{"compound": "ScZr12Zn3", "space_group": "P4/mmm", "method": "r2SCAN", "worst-axis ρ0λ [×10⁻¹⁶ Ω m²]": 26.4}
{"compound": "AuHf₂W", "space_group": "P4/mmm, tetragonal", "method": "LDA", "lowest optical phonon frequency at Γ (imaginary shown as negative) [1/cm]": 95.75}
{"compound": "AsIrMg", "space_group": "P6̄2m, hexagonal", "method": "r2SCAN", "electronic density of states N(EF) with SO coupling [per eV per atom]": 0.24}
{"compound": "LaHgGe", "space_group": "C2/m", "method": "r2SCAN", "calculated energy gap [eV]": 0.00}
{"compound": "AlBiO₆Te", "space_group": "P312, trigonal", "system": "temperature: 300", "method": "Boltzmann equation in PET-MAD, on a structure that the potential relaxed and DFT didn't", "average κL at 300 K (MLIP, BTE) [W/m·K]": 6.52, "MLIP-BTE lattice thermal conductivity κL in the best-conducting direction at 300 K [W/m·K]": 7.31, "lowest directional lattice thermal conductivity at 300 K from the Boltzmann transport equation with a machine-learning interatomic potential [W/m·K]": 4.96, "highest-to-lowest directional ratio of lattice thermal conductivity κl at 300 K obtained by solving the BTE with a machine learning potential (MLP)": 1.47, "Tr(κL)/3 of the isotope-pure crystal at 300 K from the phonon Boltzmann equation with an ML interatomic potential [W/m·K]": 6.56, "average fractional linewidth Γ/ω at T = 300 K from the phonon BTE with an ML potential [%]": 1.19}
{"compound": "I4̄2d ZnGeAs₂(100) grown on I4̄2d ZnSnP₂(100), fit 2", "method": "r2SCAN+rVV10", "interface separation work (W_sep) [J/m²]": 2.28, "minimum distance across the interface [Å]": 2.35}
{"compound": "a-Si₂₀.₉Ge₈.₆Na₇.₈O₆₂.₈", "method": "r2SCAN+rVV10", "remark": "a learned potential made the glass; this method failed its lab check; its conductivities tend to be low", "Allen–Feldman κ at 100 K [W/m·K]": 0.395, "Allen–Feldman κ at 150 K [W/m·K]": 0.517, "Allen–Feldman κ at 200 K [W/m·K]": 0.595, "Allen–Feldman κ at 250 K [W/m·K]": 0.648, "Allen–Feldman κ at 400 K [W/m·K]": 0.742, "Allen–Feldman κ at 500 K [W/m·K]": 0.776}
{"compound": "Au₃C₆KN₆Pd", "space_group": "P312, trigonal", "method": "vdW-DF3-opt2", "remark": "doubtful: it includes the strain energy of another functional's geometry", "formation enthalpy [eV atom⁻¹]": 0.34}
{"compound": "Ga₂Te₅", "space_group": "Cc, monoclinic", "method": "r2SCAN+rVV10", "shear modulus μ [GPa]": 12.6, "elastic modulus (E) [GPa]": 31.3, "Poisson's ratio": 0.24, "density [g/cc]": 5.70, "hydrostatic bulk modulus [GPa]": 18.7, "universal anisotropy": 1.1, "experimental value": "Ga2Te5 (tetragonal, I4/m): density 5.85 g/cm³ (single crystal, directly measured density)"}
{"compound": "La2Ni2O5", "space_group": "Pbam", "method": "optB88-vdW", "DOS within ~0.4 eV of EF [states/eV per atom]": 0.497}
{"compound": "beta-cristobalite O₂Si", "space_group": "I4̄2d, tetragonal", "system": "under uniaxial strain of +2% in the [100] direction", "method": "mBEEF", "E(ε) − E(0) [meV atom⁻¹]": 0.949, "σ (uniaxial, tension positive) [GPa]": 1.486}
{"compound": "LuS₈Ta₂Y", "space_group": "P2/m, monoclinic", "system": "2/2 superlattice", "method": "rVV10", "remark": "doubtful: the gap is so narrow that the bands may be crossed or inverted", "calculated energy gap [eV]": 0.12}
{"compound": "CrF₆K", "space_group": "R3̄, rhombohedral", "system": "moments aligned in the same direction", "method": "r2SCAN", "volume per atom [Å^3/atom]": 13.7}
{"compound": "Al₃InSe₈Zn₂", "space_group": "P4̄, tetragonal", "method": "r2SCAN+rVV10", "calculated energy gap [eV]": 2.32}
{"compound": "a-Al₂₄.₂Y₅.₈Zr₅.₁La₃.₉O₆₁", "method": "r2SCAN+rVV10", "remark": "a learned potential made the glass", "ion-clamped dielectric constant": 3.32, "total static dielectric constant": 13.4}
{"compound": "CsV3O6(SeO3)2", "space_group": "P63", "system": "at 600 K", "method": "r2SCAN", "phonon frequency at 50% of cumulative κ_lat (grain size 100 nm) [1/cm]": 46, "phonon frequency at 90% of cumulative κ_lat (grain size 100 nm) [1/cm]": 432}